First-principles data

| crystal | symmetry | case | theory | remark | result |
|---|---|---|---|---|---|
| Sb4S3SeTe2 | Pm | sheet, 3 layers | PBE+D3(BJ) | doubtful | cleavage energy E_cl 0.4 J m⁻² |
| Ti9Sn2B4S5 | P3m1 | - | GGA-PBE | - | calculated bandgap energy 0.0 eV |